Simulation summary

[r2SCAN meta-GGA] Cr3PdN (space group P-4m2), dilute Au solute (remark: it replaces Pd): enthalpy of solution at saturation = -0.14 eV, misfit volume ΔV = 2.6 Å³ per solute atom
[r2SCAN meta-GGA] Ag2Pd2Sr3Ge4 (space group Immm), (010) surface, terminated by Ag2Pd2Sr3Ge4 over Ag2Pd2Sr3Ge4: surface energy σ = 0.88 J m-2